Calculations on Ga7PAs5Sb in R3m with r²SCAN yield a lowest optical phonon frequency at Γ (imaginary shown as negative) of 34.00 cm^-1, a lattice thermal conductivity at 300 K, averaged over x, y and z of 24.55 W/m·K, a basal-plane (⊥ c) lattice thermal conductivity at T = 300 K of 28.02 W/m·K, a κph ∥ c at 300 K of 17.59 W/m·K and an orientation-averaged phonon thermal conductivity at 300 K for isotopically pure material of 25.05 W/m·K.
Calculations on Al1 Cu1 Se4 Sn1 in No. 82 with r²SCAN yield a lowest optical phonon frequency at Γ (imaginary shown as negative) of 67.02 cm^-1, a lattice thermal conductivity at 300 K, averaged over x, y and z of 4.928 W/m·K, a basal-plane (⊥ c) lattice thermal conductivity at T = 300 K of 4.388 W/m·K, a κph ∥ c at 300 K of 6.008 W/m·K and an orientation-averaged phonon thermal conductivity at 300 K for isotopically pure material of 5.008 W/m·K.
With PET-OMat-S (machine-learned potential), we obtain for Al1 As4 B2 In1 in No. 25 a lowest optical phonon frequency at Γ (imaginary shown as negative) of 67.87 cm^-1, a lattice thermal conductivity at 300 K, averaged over x, y and z of 16.44 W/m·K and an orientation-averaged phonon thermal conductivity at 300 K for isotopically pure material of 16.70 W/m·K.
Calculations on B2 Ba1 Hf1 O6 in No. 167 with GGA-PBEsol yield a lowest optical phonon frequency at Γ (imaginary shown as negative) of 46.82 cm^-1, a one-third of the trace of the high-frequency dielectric tensor of 3.448, a mean long-wavelength refractive index of 1.857 and a Δn (ne − no) of -0.145.
With GGA-PBEsol, we obtain for Ge1 N1 Ti2 in No. 194 a lowest optical phonon frequency at Γ (imaginary shown as negative) of 97.84 cm^-1, a phonon-limited basal-plane resistivity at 300 K of 13.09 μΩ cm, a c-axis resistivity due to electron-phonon scattering at 300 K of 39.32 μΩ cm, a dimensionless electron–phonon coupling λel-ph of 0.386 and a mean free path of electrons at 300 K of 6.565 nm.
With r²SCAN, we obtain for As1 Au1 Na1 Rb1 in No. 40 a lowest optical phonon frequency at Γ (imaginary shown as negative) of 40.71 cm^-1, a one-third of the trace of the high-frequency dielectric tensor of 7.367 and a mean long-wavelength refractive index of 2.714.
Calculations on In1 Li1 Te2 in No. 164 (under 6 GPa pressure) with MACE-MPA-0 (machine-learned potential) yield a lowest optical phonon frequency at Γ (imaginary shown as negative) of 93.70 cm^-1.
With r²SCAN, we obtain for LaIr2B2N in I4/mmm (-0.8% uniaxial strain along [001]) a lowest optical phonon frequency at Γ (imaginary shown as negative) of 103.2 cm^-1.
Calculations on Ag2 Ga2 Ge1 O6 in No. 12 (under 9 GPa pressure) with GGA-PBEsol yield a lowest optical phonon frequency at Γ (imaginary shown as negative) of 50.65 cm^-1.
With MACE-MPA-0+D3(BJ) (machine-learned potential), we obtain for stannite-type Cu2CdGeTe4 (under 1 GPa pressure) a lowest optical phonon frequency at Γ (imaginary shown as negative) of 36.05 cm^-1.
With r²SCAN, we obtain for Al1 Zn2 in No. 65 (at the lattice parameters of Ag2Al) a lowest optical phonon frequency at Γ (imaginary shown as negative) of 42.30 cm^-1.
Calculations on Al1 Nb1 Ru2 in No. 225 (uniaxially strained by -1.6% along [001]) with GGA-PBEsol yield a lowest optical phonon frequency at Γ (imaginary shown as negative) of 204.8 cm^-1.